Compound; Symmetry; Method; Result
WTiK2N4; I-4; HSE06; "cell volume 278.7 Å³; number of formula units Z 2"
rhombohedral BaTiO3; R3m; HSE06; "unit cell volume (hexagonal axes, 15 atoms) 194.1 Å³; volume per atom 12.94 Å³"
ZrTi3Ta4Si4; Amm2; r2SCAN+SOC; "unit-cell volume 407.2 Å³; number of formula units Z 2"
Mn2LaSi2; I4/mmm; PBE; unit cell volume (10 atoms) 171.1 Å³
PbGe6Se3Te4; R3m; r2SCAN+rVV10; "unit-cell volume (hexagonal axes) 1093 Å³; number of formula units Z 3"
SnLi2GeS4; Cm; PBEsol; "unit cell volume (16 atoms) 326.0 Å³; volume per atom 20.37 Å³"
GaIrMn; P63/mmc; r2SCAN; "unit cell volume 86.34 Å³; number of formula units Z 2; volume per atom 14.39 Å³"
CsRbOs4O12; I-4m2; PBEsol; "unit cell volume 517.0 Å³; number of formula units Z 2"
NiPdF4; P-1; r2SCAN+U; "cell volume 75.90 Å³; number of formula units Z 1"
Sr6GeO8; Fm-3m; r2SCAN; "conventional cell volume 1005 Å³; number of formula units Z 4"
GaIn5NAs5; P3m1; GFN1-xTB (tight binding); conventional cell volume (12 atoms) 304.5 Å³
ZnVNbZr2; I4mm; PBEsol; "unit-cell volume 177.0 Å³; number of formula units Z 2"
Cd2Mg2KAs3; R-3m; r2SCAN; "unit cell volume (hexagonal axes) 615.7 Å³; number of formula units Z 3"
K4SbVO6; P3; PBE; cell volume (12 atoms) 215.4 Å³
AlInZn4O7; P63/mmc; MACE-MPA-0 (machine-learned potential); "volume of the conventional unit cell 312.6 Å³; number of formula units Z 2; volume per atom 12.02 Å³"
Zr3ScAs4; P4/mmm; r2SCAN; "cell volume V 162.6 Å³; number of formula units Z 1; volume per atom 20.33 Å³"